[r²SCAN] LaSc2LuO6 (P3m1): volume of the conventional unit cell = 128.4 Å³, number of formula units Z = 1
[HSE06+D3] C4H4S2 (P21): volume of the conventional unit cell (20 atoms) = 302.3 Å³
[GGA-PBEsol] Ta3Mo5 (Imm2): volume of the conventional unit cell (16 atoms) = 257.2 Å³, volume per atom = 16.08 Å³
[EAM (force field)] FeCo4Pd3Pt3Cu (Pm): volume of the conventional unit cell (Z = 1) = 155.4 Å³
[MACE-MPA-0 (machine-learned potential)] MnCo3 (P63/mmc): volume of the conventional unit cell (8 atoms) = 89.08 Å³
[r2SCAN-L] ScInGaAl3P6 (P3): volume of the conventional unit cell (Z = 1) = 264.9 Å³, volume per atom = 22.08 Å³
[r²SCAN] Ir2CrGe (I4/mmm): volume of the conventional unit cell (8 atoms) = 110.7 Å³, volume per atom = 13.84 Å³
[GGA-PBEsol] TiSiO4 (P63mc): volume of the conventional unit cell (Z = 2) = 246.9 Å³
[GGA-PBEsol] MgC2 (P42/mnm): volume of the conventional unit cell = 75.49 Å³, number of atoms in the cell = 6, volume per atom = 12.58 Å³
[GGA-PBEsol] IrB2 (P63/mmc): volume of the conventional unit cell = 56.36 Å³, number of atoms in the cell = 6
[r²SCAN] Ba2RhCu2 (R-3m): volume of the conventional unit cell (hexagonal axes) = 463.2 Å³, number of atoms in the cell = 15
[r2SCAN0] CsAg7Bi8F32 (I4/mmm): volume of the conventional unit cell = 1489 Å³, number of formula units Z = 2, volume per atom = 15.51 Å³